First-principles data

molybdenum germanide MoGe (space group Pm-3m, #221); MS2 (remark: doubtful); mean Fermi velocity ⟨vF⟩: 4.081 10⁵ m/s
Ru2Hf2C3 (space group C2/m), +2.25% uniaxial strain along [001], other dimensions held; r²SCAN; average nearest-neighbor distance: 2.130 angstrom; d_min(Hf–first shell): 2.282 angstrom; maximum first-shell Hf–neighbour separation r_max: 2.314 angstrom
holmium nickel manganese oxide Ho2NiMnO6 (space group P21/c, #14); r2SCAN+U; shear modulus μ: 95 GPa; E-modulus: 246 GPa
GaGeAt (space group Cmcm, #63); HSE; calculated energy band gap: 0.37 eV
Ni4Pd3Cu (space group R-3m), double counting: fixed, bands: pbesol, kelvin: 600; PBEsol+DMFT at 600 K with a fixed double counting, paramagnetic; band gap of the paramagnetic state from DMFT: 0.0 eV; m*/m_DFT from DMFT: 2.54; DMFT Sommerfeld coefficient Cel/T per formula unit: 142.3 mJ/(mol K²); largest long-lived local moment of the paramagnet along a single axis from dynamical mean-field theory: 0.54 Bohr magnetons; largest equal-time local moment ⟨m_z²⟩^(1/2) from dynamical mean-field theory (DMFT): 1.05 Bohr magnetons
cubic indium oxide, germanium-carbon pair (Ge(In)–C(O)); r²SCAN (remark: the host may rearrange around C_O–Ge_In(+7); C_O–Ge_In(+7) may not be converged); metastable (7+/6+) CTL above the VBM: 0.19 eV
intermetallic Fe8CoRhPt2 (space group C2/m, #12); GGA-PBEsol; calculated energy band gap: 0.00 eV
γ-indium monoselenide; r2SCAN+rVV10; convex hull distance ΔE_hull: 0.0 meV atom⁻¹; cohesive energy per atom: 3.33 eV atom⁻¹; ρ: 5.47 g/cm3 [experimental value: density 5.53 g/cm³ (rhombohedral)]
C9H17NO2 (space group P-1, #2); r2SCAN+rVV10; heat of formation: -0.31 eV atom⁻¹
UGe3S6 (space group P21/m, #11); r2SCAN+rVV10; site-projected magnetic moment of U: 1.90 Bohr magnetons
intermetallic Ho6Ni2Ga (space group Immm, #71); r²SCAN; ε″ (interband, 0.5 eV): 60; ε″ (interband, 0.75 eV): 46; ε″ (interband, 1 eV): 40; ε″ (interband, 1.25 eV): 31; ε″ (interband, 1.5 eV): 27; ε″ (interband, 2 eV): 20
GexHg1−xTe (x = 0.633) (space group R3m, #160), random solid solution; r2SCAN+rVV10; heat of formation: -0.05 eV atom⁻¹
iridium ruthenium oxide IrRuO4 (space group P21, #4), superlattice with 2/2 periodicity; SevenNet-l3i5 (machine-learned potential); Voigt–Reuss–Hill shear modulus: 103.5 GPa; Young's modulus (Voigt–Reuss–Hill average): 276.1 GPa; νH: 0.334; isotropic aggregate VP: 6.434 km s⁻¹; polycrystalline transverse sound velocity: 3.212 km s⁻¹; elastic-constant Debye temperature TD: 500.4 K
C17H14BrMnN2O4S (space group P-1, #2); r2SCAN+rVV10; convex hull distance ΔE_hull: 274 meV atom⁻¹; cohesive energy per atom: 5.04 eV atom⁻¹; ρ: 1.81 g/cm3
intermetallic HfCu2 (space group P6/mmm, #191); DFT-LDA (remark: without LO-TO splitting); ω_max(Γ): 251 cm^-1
Dy(0001) contact to Zr2N2S(0001); r2SCAN+rVV10 with HSE06 band edges (remark: this method failed a lab check: a barrier's change between two metals on one substrate; 4f levels left out); Schottky barrier Φn: -0.251 eV; Schottky barrier Φp: 1.68 eV
tungsten bronze Nb5YK2O15; r²SCAN; number of 2p electrons per oxygen atom in filled states: 4.9; DOS-weighted average of E − E_VBM over occupied O 2p states: -2.44 eV
Be2GeSiN4 (space group I-4, #82); r²SCAN; highest longitudinal-optic (LO) polar mode frequency: 1022 cm^-1
Cu3Te2S2 (space group C2/m, #12); r²SCAN; R(450 nm): 45 %; R(550 nm): 48 %; R(633 nm): 48 %; R(650 nm): 48 %
intermetallic Sr2Pt2Ag (space group Immm, #71); r²SCAN (remark: metallic, and in good metals electrons carry most of the heat); K/G: 2.68; longitudinal speed of sound: 3.47 km s⁻¹; transverse wave speed cT: 1.73 km s⁻¹; vm: 1.94 km s⁻¹; TD: 200 K; κph,min: 0.46 W m⁻¹ K⁻¹
ruthenium osmium boride Ru2Os4B3 (space group P-3m1, #164); a learned potential, on a structure that the potential relaxed and DFT didn't; volume of the MLFF-optimized structure without DFT optimization: 11.32 Å³ per atom; MLIP formation energy (MLIP-relaxed structure, no DFT relaxation): -0.144 eV atom⁻¹; ΔE_MLIP vs. competing phases (MLIP-relaxed, not DFT-relaxed): 51 meV atom⁻¹
strontium platinum ruthenium oxide SrPtRuO6 (space group P312, #149); r²SCAN (remark: metallic, and in good metals electrons carry most of the heat); K/G: 2.82; longitudinal speed of sound: 4.86 km s⁻¹; transverse wave speed cT: 2.38 km s⁻¹; vm: 2.68 km s⁻¹; TD: 331 K; κph,min: 0.93 W m⁻¹ K⁻¹
lithium europium hydride LiEu2H4 (space group I4/mmm, #139); r²SCAN; site-projected magnetic moment of Eu: 6.72 Bohr magnetons
ZrSn2S2Se4 (space group C2/m), at 1 GPa; rVV10; wavenumber of the lowest-lying optical phonon at the Brillouin zone centre (negative if imaginary): 24.43 cm^-1
Cmcm NiB(010) on Ia-3 In2O3(110); r2SCAN+rVV10 with HSE06 band edges (remark: this method failed a lab check: a barrier's change between two metals on one substrate); Schottky barrier Φn: 0.17 eV; Schottky barrier Φp: 2.44 eV
CdIn4Sb4S (space group R3m); G0W0 from HSE06 with spin-orbit coupling; E_inv (G0W0, negative for inverted bands): 0.07 eV
NiGa2SnO6 (space group R3); r2SCAN+U; magnitude of the Ni spin magnetic moment with spin-orbit coupling: 1.71 Bohr magnetons
LaCuHf2N4 (space group Cmcm), Hf on Cu's site, in equilibrium with the phases into which the crystal would decompose; r2SCAN with HSE06 band edges (remark: further charges may be stable); defect formation energy at mid-gap: 2.26 eV
CaZn2As2O8 (space group P-1, #2); r²SCAN; K/G: 2.17; longitudinal speed of sound: 4.76 km s⁻¹; transverse wave speed cT: 2.54 km s⁻¹; vm: 2.84 km s⁻¹; TD: 354 K; κph,min: 0.96 W m⁻¹ K⁻¹
GaAgCuBO4 (space group I-4, #82); GGA-PBEsol; wavenumber of the lowest-lying optical phonon at the Brillouin zone centre (negative if imaginary): -63.76 cm^-1
LiSi2N3 (space group Cmc21, #36), lithium antisite on the silicon site (Li(Si)); HSE; (2-/3-) CTL above the VBM: 2.93 eV; (2-/3-) CTL below the CBM: 3.57 eV
MnGaAl (space group P42/mmc); r²SCAN; magnetization M: 0.67 Bohr magnetons per atom